First-principles data

PBEsol+SOC predicts that Hg2Mn2SeTe3 in P3m1 has a N(E) within ~0.2 eV of E_F of 0.102 states/eV per atom, a maximum spin magnetic moment on a single atom of 4.294 μB and a maximum absolute site-resolved orbital moment m_orb of 0.027 μB.
HSE06 + SOC gives holes in zincite (OZn) a thermoelectric power at 600 K and a carrier density of 1e+18 cm⁻³ of 739 μV K⁻¹ and a thermoelectric power at 600 K and a carrier density of 1e+19 cm⁻³ of 541 μV K⁻¹.
GGA-PBEsol gives Ga5As4Sb in I-4 a VRH shear modulus G of 40.25 GPa, an E_VRH of 100.1 GPa, an elastic constant C11 of 110.9 GPa, an elastic constant C12 of 37.95 GPa and an elastic constant C13 of 46.36 GPa.
DFT-LDA gives FeMn3Pd3 in P1 a computed E_gap of 0.00 eV.
r2SCAN with HSE06 band edges predicts that Se on S's site in ternary skutterudite Ge3Ir2S3 in R-3 (site 18f at 0.05 0.6 0.1, in the growth that favours it most) has a defect formation energy ΔH_D,q (q = 0, E_F = E_V) of 0.10 eV and a defect formation energy ΔH_D,q (q = -2, E_F = E_V) of 3.29 eV.
r2SCAN+rVV10 gives CdHgTe2 in P3m1 an average linear thermal expansion coefficient at 300 K of 3.7 10⁻⁶/K, a mean coefficient of linear thermal expansion from 300 to 1000 K of 3.9 10⁻⁶/K, a coefficient of thermal expansion at 300 K in the full quasiharmonic approximation of 3.9 10⁻⁶/K, a thermodynamic Gruneisen parameter (300 K) of 0.40, a thermal pressure slope α_V·K_T at 300 K of 0.47 MPa/K and a zero-point volume expansion of 0.26 % of volume.
r2SCAN meta-GGA gives Ca2Pt2Si3 in Cmcm a nearest-neighbour spacing d(Si–Si) of 2.33 Å, a minimum Pt–Si interatomic distance of 2.41 Å and a minimum Ca–Si interatomic distance of 2.90 Å.
r2SCAN meta-GGA predicts that La3SnN in Pm-3m has an α²F-weighted log-average phonon energy from r2SCAN of 11.4 meV, a clean-limit London penetration depth (r2SCAN) of 60 nm, a r2SCAN superconducting coherence length in the clean limit of 245 nm, a relative width of the superconducting gap distribution on the Fermi surface (r2SCAN functional) of 38 % and a λ⟨ω²⟩ (r2SCAN) of 171 meV².